At the r²SCAN + SOC level, electrons as charge carriers in CuLaBaTeSe2 in No. 63 shows a largest ratio of power factor to scattering time at room temperature of 4.0 ×10¹⁰ W/(m K² s), a largest ratio of power factor to scattering time at 600 K of 11 ×10¹⁰ W/(m K² s) and a largest ratio of power factor to scattering time at 900 K of 18 ×10¹⁰ W/(m K² s).
According to r²SCAN+rVV10, Bi4In2MgBa2 in No. 12 has an unscreened free-carrier plasma energy ħω_p of 3.52 eV, an unscreened plasma energy (minimum over polarisation directions) of 1.10 eV, a ħω of the lowest plasmon of 10.89 eV, a total solar absorptance of an opaque surface of 51 %, a T_vis of a 10 nm film of 23 % and a width of the hyperbolic region of 0.61 eV.
According to r²SCAN with HSE06 band edges, interstitial hydrogen in chalcopyrite SnMgP2 (in the growth that favours it most) has a formation energy at the VBM for charge state +1 of 0.36 eV, a formation energy at the VBM for charge state 0 of 2.14 eV, a formation energy at the VBM for charge state -1 of 3.34 eV and a formation energy at the VBM for charge state -2 of 6.17 eV.
According to linear response in r²SCAN, CaRh2As2 in I4/mmm (spin-orbit: if heavy) has an EPC constant λ (r2SCAN, SOC-corrected where applicable) of 0.76.
At the r2SCAN meta-GGA level, AlZn11Sr in No. 12 shows a Zn 3d electron count per atom (filled states) of 10, an occupied Zn 3d band center relative to the Fermi level of -7.75 eV, an Al 3p electron count per atom (filled states) of 3.6 and an occupied Al 3p band center relative to the Fermi level of -3.83 eV.
According to Boltzmann equation in r²SCAN+rVV10, Cs2Ag2Cu2TaVTe8 in P21 (temperature: 300) has a mean phonon thermal conductivity κ_ph at room temperature calculated using r2SCAN with van der Waals corrections of 0.36 W/(m K), a 300 K lattice thermal conductivity (LTC) in the lowest-κ direction from r2SCAN Boltzmann transport calculations of 0.25 W/(m K), a ratio of maximum to minimum directional lattice thermal conductivity at room temperature from the Boltzmann transport equation with the r2SCAN functional of 2.26, an average phonon linewidth-to-frequency ratio at room temperature from the Boltzmann transport equation with r2SCAN of 2.86 % and a coherence fraction κ_C/(κ_P + κ_C) at room temperature from r2SCAN BTE calculations of 24.13 %.
At the r²SCAN+U level, Mn3B7O13Cl in No. 219 (remark: has imaginary modes) shows a lowest phonon frequency ω_min (imaginary shown as negative) of -92 cm-1 and a highest phonon frequency ω_max of 1276 cm-1.
According to HSE06 hybrid DFT, ZnCd3Te4 in No. 38 (-3% uniaxial strain along [100]) has a lowest Γ-point phonon frequency excluding acoustic modes (imaginary reported as negative) of 30.41 cm-1.
According to r²SCAN+rVV10 with HSE06 band edges, the ZnGa2O4 (001)/Pd (001) interface has a Schottky barrier height for electrons of 1.80 eV.
At the rev-vdW-DF2 level, TaHf2Se4Te2 in No. 12 shows a density of states N(E) averaged over approximately E_F ± 0.2 eV of 0.403 states/eV per atom.
At the r2SCAN meta-GGA level, Al4CdAs4Se in No. 160 shows a maximum thickness-shear-mode (TSM) coupling coefficient k² of 0.0 %, a highest e_31,f under substrate clamping of 0.02 C m⁻² and a highest figure of merit for piezoelectric energy harvesting of 0 GPa.
At the r²SCAN+rVV10 level, ZrBa2Se4 in No. 139 shows a distance to the convex hull of 47 meV/atom, a cohesive energy (E_coh) of 5.08 eV/atom and a mass density of 5.18 g cm⁻³.
According to r²SCAN with HSE06 band edges, Er on Bi's site in ErBi2O4Cl in P4/mmm (in the growth that favours it most) (remark: further charges may be stable) has a ΔH_f (E_F = E_VBM + E_g/2) of 0.42 eV.
At the r2SCAN meta-GGA level, Al2Sr3N4 in No. 62 shows a magnetization M of 0.00 μB/atom.
According to HSE06 + SOC, the Si/Ge0.28125Si0.71875 interface, (001) orientation, at the in-plane lattice constant of Ge has a conduction band discontinuity ΔE_c (positive if higher in Ge0.28125Si0.71875) of 0.227 eV, a valence band discontinuity ΔE_v (positive if higher in Si) of -0.140 eV, a calculated band gap of Si of 0.469 eV and a calculated band gap of Ge0.28125Si0.71875 of 0.556 eV.
At the r²SCAN+rVV10 level, a film of TiSi (110) on CaPdF6 (01-12) shows a d_min (film–substrate) of 1.61 angstrom and an interfacial dipole of -2.99 eV.
At the DFT (PBEsol) level, Zr2Zn3Al in Pmm2 shows a lowest Γ-point phonon frequency excluding acoustic modes (imaginary reported as negative) of 99.20 cm-1.
According to r²SCAN+U, Sr3MnTiO7 in I4mm has a Pugh's ratio B/G of 1.61, a longitudinal speed of sound of 7.26 km s⁻¹, a speed of sound (transverse waves) of 4.23 km s⁻¹, an average sound speed v_avg of 4.70 km s⁻¹, a Debye temperature (Θ_D) of 602 K and a minimal lattice thermal conductivity (k_min) of 1.6 W/(m K).
At the HSE06 + SOC level, valence-band holes in AuNbP2O8 in No. 12 (remark: The holes are so heavy that they may hop rather than move in bands, which the calculation assumes) shows a largest ratio of power factor to scattering time at room temperature of 6.0 ×10¹⁰ W/(m K² s), a largest ratio of power factor to scattering time at 600 K of 4.8 ×10¹⁰ W/(m K² s) and a largest ratio of power factor to scattering time at 900 K of 3.7 ×10¹⁰ W/(m K² s).
According to r²SCAN shifted to the HSE06 gap, RhHgLiF6 in No. 163 has a threshold energy for direct absorption of 1 per micrometer of 3.66 eV, a calculated offset of the absorption onset above the band gap of 0.08 eV, a threshold energy for direct absorption of 10 per micrometer of 3.75 eV, an absorption coefficient at 589 nm from direct transitions of 0.00 per μm and an ideal PCE at 0.5 μm absorber thickness (direct transitions only) of 0.7 %.
At the r2SCAN meta-GGA level, Al2InAs3 in No. 44 (at 1 GPa) shows a lowest Γ-point phonon frequency excluding acoustic modes (imaginary reported as negative) of 70.43 cm-1, an average lattice thermal conductivity at room temperature of 27.11 W/(m K) and an isotropic average of the lattice thermal conductivity tensor at room temperature in the absence of isotopic disorder of 27.18 W/(m K).
According to r2SCAN meta-GGA, AlIr3Ca2 in No. 166 has a K_0 of 146 GPa.
According to r2SCAN meta-GGA, a-Co48Fe30Nb11P11 (remark: a learned potential made the glass) has a ρ of 8.10 g cm⁻³.
According to HSE06 hybrid DFT, MgPu2Cl6 in C2/m has a calculated energy gap of 1.22 eV.